DFT results

According to r2SCAN meta-GGA, Rh₂SnSb (space group Pmn2₁) has a σ_abs/V for a small spherical nanoparticle in water at λ = 400–700 nm of 13 μm²/μm³ and a σ_abs/V for a small spherical nanoparticle in water at λ = 700–1350 nm of 3.3 μm²/μm³. According to r2SCAN meta-GGA, LaAuGe₃ (space group I4mm) has a σ_abs/V for a small spherical nanoparticle in water at λ = 400–700 nm of 11 μm²/μm³ and a σ_abs/V for a small spherical nanoparticle in water at λ = 700–1350 nm of 3.2 μm²/μm³. At the r2SCAN+rVV10 level, BiIn2SbTe4 (space group P2/m) shows a σ_abs/V for a small spherical nanoparticle in water at λ = 400–700 nm of 9.5 μm²/μm³ and a σ_abs/V for a small spherical nanoparticle in water at λ = 700–1350 nm of 2.0 μm²/μm³. At the r2SCAN meta-GGA level, YCu₆Ga₄ (space group P6̄m2) shows a σ_abs/V for a small spherical nanoparticle in water at λ = 400–700 nm of 19 μm²/μm³ and a σ_abs/V for a small spherical nanoparticle in water at λ = 700–1350 nm of 4.1 μm²/μm³. According to r2SCAN+rVV10, Cs2Mo3As3 (space group P-6m2) has a σ_abs/V for a small spherical nanoparticle in water at λ = 400–700 nm of 10 μm²/μm³ and a σ_abs/V for a small spherical nanoparticle in water at λ = 700–1350 nm of 2.6 μm²/μm³. According to r2SCAN meta-GGA, BaAg2Al3 (space group P6/mmm) has a σ_abs/V for a small spherical nanoparticle in water at λ = 400–700 nm of 18 μm²/μm³ and a σ_abs/V for a small spherical nanoparticle in water at λ = 700–1350 nm of 4.2 μm²/μm³. According to r2SCAN meta-GGA, CaAu₆Zn₆ (space group P6/mmm) has a σ_abs/V for a small spherical nanoparticle in water at λ = 400–700 nm of 15 μm²/μm³ and a σ_abs/V for a small spherical nanoparticle in water at λ = 700–1350 nm of 2.4 μm²/μm³. At the r2SCAN meta-GGA level, Ag₅Al₄ (space group P1̄) shows a σ_abs/V for a small spherical nanoparticle in water at λ = 400–700 nm of 9.7 μm²/μm³ and a σ_abs/V for a small spherical nanoparticle in water at λ = 700–1350 nm of 3.3 μm²/μm³. At the r2SCAN meta-GGA level, MgHg₂ (space group I4/mmm) shows a σ_abs/V for a small spherical nanoparticle in water at λ = 400–700 nm of 8.3 μm²/μm³ and a σ_abs/V for a small spherical nanoparticle in water at λ = 700–1350 nm of 2.6 μm²/μm³. According to r2SCAN meta-GGA, Mg3Rh4Sn (space group P4/mmm) has a σ_abs/V for a small spherical nanoparticle in water at λ = 400–700 nm of 21 μm²/μm³ and a σ_abs/V for a small spherical nanoparticle in water at λ = 700–1350 nm of 6.8 μm²/μm³. According to r2SCAN meta-GGA, Li₃SmBi₂ (space group P3̄m1) has a σ_abs/V for a small spherical nanoparticle in water at λ = 400–700 nm of 11 μm²/μm³ and a σ_abs/V for a small spherical nanoparticle in water at λ = 700–1350 nm of 2.3 μm²/μm³. At the r2SCAN meta-GGA level, AcOsAl₄Si₂ (space group P4/mmm) shows a σ_abs/V for a small spherical nanoparticle in water at λ = 400–700 nm of 12 μm²/μm³ and a σ_abs/V for a small spherical nanoparticle in water at λ = 700–1350 nm of 5.6 μm²/μm³. According to r2SCAN meta-GGA, CaCu₃Al₂ (space group Cmcm) has a σ_abs/V for a small spherical nanoparticle in water at λ = 400–700 nm of 20 μm²/μm³ and a σ_abs/V for a small spherical nanoparticle in water at λ = 700–1350 nm of 5.0 μm²/μm³. At the r2SCAN meta-GGA level, Pd₄Cu₃Ag₂ (space group C2/m) shows a σ_abs/V for a small spherical nanoparticle in water at λ = 400–700 nm of 21 μm²/μm³ and a σ_abs/V for a small spherical nanoparticle in water at λ = 700–1350 nm of 4.8 μm²/μm³. At the r2SCAN meta-GGA level, ScPtIn (space group P-62m) shows a σ_abs/V for a small spherical nanoparticle in water at λ = 400–700 nm of 15 μm²/μm³ and a σ_abs/V for a small spherical nanoparticle in water at λ = 700–1350 nm of 5.5 μm²/μm³. According to r2SCAN meta-GGA, MgCu₂Zn₃ (space group P6₃/mmc) has a σ_abs/V for a small spherical nanoparticle in water at λ = 400–700 nm of 9.8 μm²/μm³ and a σ_abs/V for a small spherical nanoparticle in water at λ = 700–1350 nm of 2.7 μm²/μm³.